Calculated properties

| Compound | Symmetry | Theory | Result |
|---|---|---|---|
| rubidium arsenide Rb$_{2}$As$_{3}$ | Fmmm, No. 69 | r2SCAN+rVV10 | cell volume V 1379 Å³; number of formula units Z 8 |
| silver copper gallium oxide AgCuGa$_{2}$O$_{4}$ | P$\bar{6}$m2, No. 187 | WC | cell volume (Z = 1) 92.59 Å³ |
| wurtzite cuprous iodide | - | HSE | unit-cell volume 113.0 Å³; number of formula units Z 2; volume per atom 28.26 Å³ |
| rhombohedral perovskite BiAlO$_{3}$ | - | SevenNet-0 (machine-learned potential) | unit cell volume (hexagonal axes, Z = 6) 340.2 Å³; volume per atom 11.34 Å³ |